Simulation summary

When Sr2CaAg2 intermetallic in #127 is calculated with r2SCAN, the enthalpy of formation is -0.24 eV atom⁻¹.